DFT results

| Compound | Space group | Method | Result |
|---|---|---|---|
| K3Ta2AsS11 | Cc, monoclinic | optB88-vdW | cell volume V 1677 Å³; number of formula units Z 4; volume per atom 24.66 Å³ |
| rutile TaO2 | - | MACE-MPA-0 (machine-learned potential) | cell volume V (6 atoms) 71.71 Å³; volume per atom 11.95 Å³ |
| WMnFeAl | F-43m, cubic | PBEsol | cell volume V 195.0 Å³; number of formula units Z 4; volume per atom 12.19 Å³ |
| Hf2CN | Imma, orthorhombic | PBEsol | cell volume V 376.8 Å³; number of atoms in the cell 32 |
| zinc-blende BeO | - | WC | cell volume V 55.86 Å³; number of formula units Z 4; volume per atom 6.982 Å³ |
| Ag2LiSbTe4 | I-42m, tetragonal | PBEsol | cell volume V (Z = 2) 514.1 Å³ |
| Cs2MgSn3Se8 | P212121, orthorhombic | vdW-DF-cx | cell volume V (Z = 4) 1830 Å³; volume per atom 32.68 Å³ |
| NaZrS2 | R-3m, rhombohedral | PBEsol | cell volume V (hexagonal axes, Z = 3) 231.4 Å³; volume per atom 19.28 Å³ |
| Si6CSn2Ge3 | Cm, monoclinic | PBE | cell volume V (Z = 2) 508.8 Å³ |
| cubic antiperovskite Ca3PbO | - | SevenNet-0+D3(BJ) (machine-learned potential) | cell volume V 110.9 Å³; number of atoms in the cell 5; volume per atom 22.17 Å³ |
| MgCd2Zn2O5 | R3m | PBE | cell volume V (hexagonal axes) 419.5 Å³; number of formula units Z 3 |
| CsBC5 | P-6m2, hexagonal | HSE06 | cell volume V (21 atoms) 300.5 Å³ |